Calculated properties

ordered PtSe1.5S0.5 (C2/m); rev-vdW-DF2; average distance between S and its 3 nearest neighbours 2.439 Å
TaAlSeS3 (C2/m); r2SCAN+D3(BJ); average distance between S and its 3 nearest neighbours 2.424 Å; average distance between Se and its 3 nearest neighbours 2.585 Å